First-principles data

crystal, space group, method, remark, result
AuCu2Y2Ca, "I4mm, No. 107", DFT-r2SCAN, without LO-TO splitting, maximum zone-center phonon frequency (no LO-TO splitting) 200 cm⁻¹
Ni20Zr3B6, "Fm-3m, No. 225", DFT-r2SCAN, -, Zr phonon band center 180 cm⁻¹; Ni phonon band center 211 cm⁻¹; B phonon band center 478 cm⁻¹